First-principles data

We ran r2SCAN+rVV10 on NaCu4Si2 (R-3m) and found that its net magnetic moment is 0.00 μB per formula unit. When CaCN2 (R-3m) is calculated with r2SCAN+rVV10, the magnetic moment per formula unit is 0.00 μB. When VSb3Se8 (R-3m) is calculated with sX-LDA, the net moment per formula unit is 2.01 μB. When MgV2O5 (Cmcm) is calculated with r2SCAN+U, the magnetic moment is 0.00 μB per formula unit. We ran r2SCAN+rVV10 on RbLiOsBr6 (P312) and found that its total magnetic moment per formula unit is 0.00 μB. We ran r2SCAN+rVV10 on Ca5(BO3)3F (Cm) and found that its total magnetic moment is 0.00 μB/formula unit. When LuIr3Ge2 (Imma) is calculated with LDA, the total magnetic moment is 0.00 μB per formula unit. We ran r2SCAN on Ca5Sm2Ir (R-3m) (remark: 4f moments left out) and found that its total magnetic moment is 0.00 μB/formula unit. When CsMnI3 (cesium manganese triiodide) (P63/mmc) is calculated with r2SCANh, the magnetic moment is 0.00 μB/formula unit. When Ni6AgAl (P4/mmm) is calculated with r2SCAN, the net magnetic moment is 2.9 μB/formula unit. We ran r2SCAN on U2W3Si4 (P21/c) and found that its total spin moment is 4.45 μB per formula unit. We ran LDA on UAs (uranium monoarsenide) (P63/mmc) and found that its magnetic moment is 2.64 μB/formula unit.